Computed values

tetragonal Rb$_{3}$TcH$_{8}$ (space group I$\bar{4}$2m, #121) by r²SCAN => gap slope with pressure 66.2 meV/GPa, calculated gap slope with log volume -1.63 eV, calculated least direct gap slope with log volume -3.00 eV, hydrostatic bulk modulus 24.6 GPa
NaAgMoO4 (space group Pnma) by r²SCAN => gap slope with pressure -7.1 meV/GPa, calculated gap slope with log volume 0.35 eV, calculated least direct gap slope with log volume 0.17 eV, hydrostatic bulk modulus 49.6 GPa
monoclinic ScGa$_{2}$AlS$_{6}$ (space group C2/c, #15) by r²SCAN => gap slope with pressure -3.1 meV/GPa, calculated gap slope with log volume 0.24 eV, calculated least direct gap slope with log volume 0.26 eV, hydrostatic bulk modulus 78.7 GPa
orthorhombic SrMgF$_{4}$ (space group Cmc2$_{1}$, #36) by r²SCAN => gap slope with pressure 83.1 meV/GPa, calculated gap slope with log volume -5.86 eV, calculated least direct gap slope with log volume -5.07 eV, hydrostatic bulk modulus 70.5 GPa
Li3BO3 (space group P21/c) by r²SCAN => gap slope with pressure 92.8 meV/GPa, calculated gap slope with log volume -7.17 eV, calculated least direct gap slope with log volume -7.19 eV, hydrostatic bulk modulus 77.2 GPa
Au2SeS (space group Cm) by r²SCAN+rVV10 => gap slope with pressure -162 meV/GPa, calculated gap slope with log volume 4.50 eV, calculated least direct gap slope with log volume 4.30 eV, hydrostatic bulk modulus 27.8 GPa
Ba2CrTaO6 (space group P63/mmc) by r²SCAN+U => gap slope with pressure -24.0 meV/GPa, calculated gap slope with log volume 3.67 eV, calculated least direct gap slope with log volume 3.49 eV, log moment slope with log volume 0.25, hydrostatic bulk modulus 152 GPa
cubic CoRh$_{5}$S$_{8}$ (space group F$\bar{4}$3m, #216) by r²SCAN => gap slope with pressure -29.9 meV/GPa, calculated gap slope with log volume 3.28 eV, log moment slope with log volume 2.10, hydrostatic bulk modulus 110 GPa
monoclinic KEuP$_{4}$O$_{12}$ (space group P2$_{1}$, #4) by r²SCAN => gap slope with pressure 78.1 meV/GPa, calculated gap slope with log volume -3.83 eV, log moment slope with log volume 0.11, hydrostatic bulk modulus 49.0 GPa
tetragonal Cd$_{3}$SiO$_{5}$ (space group P4/nmm, #129) by r²SCAN => gap slope with pressure 20.0 meV/GPa, calculated gap slope with log volume -2.79 eV, calculated least direct gap slope with log volume -2.79 eV, hydrostatic bulk modulus 139 GPa
monoclinic SrLaMgTaO$_{6}$ (space group Pc, #7) by r²SCAN => gap slope with pressure 3.9 meV/GPa, calculated gap slope with log volume -0.59 eV, calculated least direct gap slope with log volume -0.59 eV, hydrostatic bulk modulus 149 GPa
Ba3Si2P4 (space group C2/c) by r²SCAN+rVV10 => gap slope with pressure -72.9 meV/GPa, calculated gap slope with log volume 3.25 eV, calculated least direct gap slope with log volume 3.14 eV, hydrostatic bulk modulus 44.6 GPa
trigonal HgAs$_{2}$ (space group P$\bar{3}$m1, #164) by r²SCAN+rVV10 => gap slope with pressure -495 meV/GPa, calculated gap slope with log volume 10.8 eV, calculated least direct gap slope with log volume 3.57 eV, hydrostatic bulk modulus 21.8 GPa
Sr5TeSe4 (space group I4/m) by r²SCAN+rVV10 => gap slope with pressure -51.4 meV/GPa, calculated gap slope with log volume 2.27 eV, calculated least direct gap slope with log volume 2.11 eV, hydrostatic bulk modulus 44.2 GPa
monoclinic Ag$_{2}$SiSe$_{3}$ (space group Cc, #9) by r²SCAN+rVV10 => gap slope with pressure 9.5 meV/GPa, calculated gap slope with log volume -0.35 eV, calculated least direct gap slope with log volume -0.83 eV, hydrostatic bulk modulus 36.5 GPa
SnF4 (space group I41/a) by r²SCAN => gap slope with pressure 65.4 meV/GPa, calculated gap slope with log volume -4.21 eV, calculated least direct gap slope with log volume -4.96 eV, hydrostatic bulk modulus 64.4 GPa